First-principles data

- RbN$_{3}$(100)/Nb$_{2}$O$_{5}$(001) interface: r2SCAN+rVV10 work of separation 0.69 J/m², shortest distance across 2.22 Å, interface dipole -2.02 eV
- Bi$_{2}$GeO$_{5}$(100)/trigonal Si$_{3}$N$_{4}$(10-10) interface: r2SCAN+rVV10 work of separation 3.54 J/m², shortest distance across 1.62 Å, interface dipole -1.35 eV
- ScAl$_{3}$(111)/Sb(0001) interface: r2SCAN+rVV10 work of separation 0.88 J/m², shortest distance across 2.79 Å, contact potential 0.10 eV
- bilayer MgCu3Cl2(OH)6: r2SCAN+rVV10 work of separation 0.729 J/m², shear stiffness 48.4 GPa/nm, gap between the layers' outermost nuclei 1.506 Å
- I-42d CdSiAs2(110) on P-4m2 AlGaAs2(112) [zincblende (110)], fit 3: r2SCAN+rVV10 work of separation 1.57 J/m², shortest distance across 2.40 Å, interface dipole -0.09 eV
- KLuS$_{2}$(0001)/ThO$_{2}$(111) interface: r2SCAN+rVV10 work of separation 0.228 J/m², shortest distance across 2.86 Å, interface dipole -0.140 eV
- WSe$_{2}$(0001)/BaSi$_{2}$O$_{5}$(100) interface: r2SCAN+rVV10 work of separation 0.260 J/m², shortest distance across 3.45 Å, interface dipole 0.260 eV
- RbHgF$_{3}$(110)/CuGaSe$_{2}$(110) interface: r2SCAN+rVV10 work of separation 0.95 J/m², shortest distance across 1.82 Å, interface dipole 0.14 eV
- P63/mmc C(0001) on Fm-3m NaCl(100): r2SCAN+rVV10 (remark: this method failed a lab check: work of separation) work of separation 0.247 J/m²
- Fd-3m Ge(100) on P63/mmc WSe2(0001): r2SCAN+rVV10 work of separation 0.39 J/m², shortest distance across 2.98 Å, interface dipole 0.12 eV
- InGaSb$_{2}$(100) [zincblende (110)]/NiF$_{2}$(110) interface, fit 4: r2SCAN+rVV10 work of separation 0.908 J/m², shortest distance across 2.27 Å, interface dipole -1.21 eV
- Mg(0001)/La$_{2}$Hf$_{2}$O$_{7}$(110) interface: r2SCAN+rVV10 (remark: this method failed a lab check: work of separation) work of separation 0.557 J/m²
- InGaSb$_{2}$(100) [zincblende (110)]/CaPtF$_{6}$(01-12) interface: r2SCAN+rVV10 work of separation 0.66 J/m², shortest distance across 1.92 Å, interface dipole -0.82 eV
- Fm-3m PbS(100) on I-42d ZnSnAs2(100): r2SCAN+rVV10 work of separation 0.768 J/m², shortest distance across 2.49 Å, interface dipole -0.810 eV
- F-43m InAs(111)A on P-3m1 Ge2Sb2Te5(0001): r2SCAN+rVV10 work of separation 0.40 J/m², shortest distance across 3.17 Å, interface dipole 0.06 eV
- CoGe(001)/CaF$_{2}$(111) interface: r2SCAN+rVV10 (remark: this method failed a lab check: work of separation) work of separation 0.80 J/m²